We ran r2SCAN on Ba2Au2Zn3 (C2/m) and found that its reflectance (450 nm) is 57 %, its reflectance (550 nm) is 57 %, its reflectance (633 nm) is 60 % and its reflectance (650 nm) is 60 %.

We ran r2SCAN on Ni$_4$AlAs$_3$ (P$\bar{6}$m2) and found that its density of states within about 0.2 eV of the Fermi level is 0.538 states/eV per atom.

We ran r2SCAN+D4 on ZrTaTe$_6$ (Pm) and found that its volume is 28.6 Å³/atom.

We ran HSE06 on Pb4PuTe5 (I4/mmm) and found that its calculated band gap is 0.00 eV.